First-principles data

r2SCAN+U shifted to the HSE06 gap gives TiNbO4 in P-1 a calculated absorption onset relative to the band gap of 0.16 eV, a photon energy at which the direct absorption coefficient reaches 10 μm⁻¹ of 2.35 eV, a 589 nm absorption coefficient due to k-conserving transitions of 1.1 per μm and an ideal PCE at 0.5 μm absorber thickness (direct transitions only) of 19.7 %.

r2SCAN shifted to the HSE06 gap gives BaVS3 in Cc a calculated absorption onset relative to the band gap of 0.09 eV, a photon energy at which the direct absorption coefficient reaches 10 μm⁻¹ of 2.31 eV, a 589 nm absorption coefficient due to k-conserving transitions of 0.12 per μm and an ideal PCE at 0.5 μm absorber thickness (direct transitions only) of 18.5 %.

r2SCAN+rVV10 shifted to the HSE06 gap predicts that BaRh2F12 in P-1 has a calculated absorption onset relative to the band gap of 0.02 eV, a photon energy at which the direct absorption coefficient reaches 10 μm⁻¹ of 2.04 eV, a 589 nm absorption coefficient due to k-conserving transitions of 25 per μm and an ideal PCE at 0.5 μm absorber thickness (direct transitions only) of 15.2 %.

r2SCAN shifted to the HSE06 gap predicts that BaCaBi4O8 in R3m has a calculated absorption onset relative to the band gap of 0.52 eV, a photon energy at which the direct absorption coefficient reaches 10 μm⁻¹ of 3.48 eV, a 589 nm absorption coefficient due to k-conserving transitions of 0.00 per μm and an ideal PCE at 0.5 μm absorber thickness (direct transitions only) of 7.6 %.

r2SCAN shifted to the HSE06 gap predicts that NaCe3S6 in Cmc21 has a calculated absorption onset relative to the band gap of 0.01 eV, a photon energy at which the direct absorption coefficient reaches 10 μm⁻¹ of 0.57 eV, a 589 nm absorption coefficient due to k-conserving transitions of 32 per μm and an ideal PCE at 0.5 μm absorber thickness (direct transitions only) of 12.7 %.

r2SCAN+rVV10 shifted to the HSE06 gap predicts that K2Sc2ZrS6 in C2/m has a calculated absorption onset relative to the band gap of 0.74 eV, a photon energy at which the direct absorption coefficient reaches 10 μm⁻¹ of 3.27 eV, a 589 nm absorption coefficient due to k-conserving transitions of 0.00 per μm and an ideal PCE at 0.5 μm absorber thickness (direct transitions only) of 2.1 %.

r2SCAN shifted to the HSE06 gap predicts that MgTaVO6 in P42nm has a calculated absorption onset relative to the band gap of 0.41 eV, a photon energy at which the direct absorption coefficient reaches 10 μm⁻¹ of 2.87 eV, a 589 nm absorption coefficient due to k-conserving transitions of 0.00 per μm and an ideal PCE at 0.5 μm absorber thickness (direct transitions only) of 8.9 %.

r2SCAN+rVV10 shifted to the HSE06 gap gives Rb3CeSc2S6 in C2/m a calculated absorption onset relative to the band gap of 0.07 eV, a photon energy at which the direct absorption coefficient reaches 10 μm⁻¹ of 5.24 eV, a 589 nm absorption coefficient due to k-conserving transitions of 0.00 per μm and an ideal PCE at 0.5 μm absorber thickness (direct transitions only) of 6.5 %.